Computed values

1. tetragonal ZrRuPtSi2 (I-4m2, No. 119): DFT (PBEsol) cell volume V 153.4 Å³, number of formula units Z 2
2. La2PdAuO6 (R-3): r2SCAN meta-GGA cell volume V (hexagonal axes) 403.3 Å³, number of formula units Z 3
3. monoclinic Pb3Ge5Se2Te6 (Cm, No. 8): DFT (PBEsol) cell volume V (32 atoms) 883.0 Å³
4. orthorhombic HfSiO4 (hafnium orthosilicate) (Cmmm, No. 65): DFT-LDA cell volume V 119.6 Å³, number of formula units Z 2, volume per atom 9.963 Å³
5. tetragonal Rb2O2 (rubidium peroxide) (I41/amd, No. 141): r2SCAN meta-GGA cell volume V (Z = 4) 446.7 Å³
6. monoclinic YGaAl2N4 (C2/m, No. 12): SevenNet-0 (machine-learned potential) cell volume V 169.5 Å³, number of atoms in the cell 16
7. Li7Mg (P-6m2): PET-OMAD-S (machine-learned potential) cell volume V (8 atoms) 161.4 Å³
8. double perovskite barium nickel tungstate: MS2 cell volume V 525.3 Å³, number of formula units Z 4, volume per atom 13.13 Å³
9. V(BF4)2 (C2/m): r²SCAN+U+rVV10 cell volume V (22 atoms) 252.1 Å³
10. orthorhombic FeN2 (iron dinitride) (Pnnm, No. 58): DFT (PBEsol) cell volume V (6 atoms) 44.12 Å³
11. monoclinic Ti2Pd2Zn3 (C2/m, No. 12): r2SCAN meta-GGA cell volume V (14 atoms) 213.1 Å³, volume per atom 15.22 Å³
12. PbSn2IF5 (Cm): DFT (PBE) cell volume V 408.8 Å³, number of atoms in the cell 18
13. NbMoTaVS8 (Pmmm): SevenNet-l3i5 (machine-learned potential) cell volume V 232.8 Å³, number of atoms in the cell 12
14. 1T-chromium ditelluride (P-3m1, No. 164): RPBE cell volume V (3 atoms) 108.7 Å³, volume per atom 36.23 Å³
15. monoclinic Ru2Ni2CuAl5 (P2/m, No. 10): DFT (PBEsol) cell volume V 125.5 Å³, number of atoms in the cell 10, volume per atom 12.55 Å³
16. monoclinic LiSrGaN2 (P2/m, No. 10): r2SCAN meta-GGA cell volume V 129.5 Å³, number of formula units Z 2